Simulation summary

compound; symmetry; theory; result
ZnNi₉O₁₀; P1̄; HSE; "high-frequency dielectric constant ε∞ 5.01; frequency of the lowest Γ-point optical mode 154 cm-1; top of the phonon spectrum at Γ with the LO–TO correction applied 589 cm-1"
K₂AgSb; Cmcm; r²SCAN and r²SCAN+rVV10; "high-frequency dielectric constant ε∞ 6.57; ε0 − ε∞ 3.83; refractive index n 2.56; birefringence Δn 0.532; normal-incidence reflectance below the band gap 0.192; electronic dipole polarizability 20.7 Å³ per formula unit"
cubic cesium sodium iron chloride; -; HSE; "high-frequency dielectric constant ε∞ 3.02; refractive index n 1.74; birefringence Δn 0.000; normal-incidence reflectance below the band gap 0.073; electronic dipole polarizability 26.0 Å³ per formula unit"
LaGaOS₂; Pca2₁; HSE; "high-frequency dielectric constant ε∞ 5.17; refractive index n 2.27; birefringence Δn 0.069; normal-incidence reflectance below the band gap 0.151; electronic dipole polarizability 14.0 Å³ per formula unit"
brannerite-type CuV2O6; C2/m; HSE; "high-frequency dielectric constant ε∞ 5.13; refractive index n 2.26; birefringence Δn 0.190; normal-incidence reflectance below the band gap 0.150; electronic dipole polarizability 13.7 Å³ per formula unit"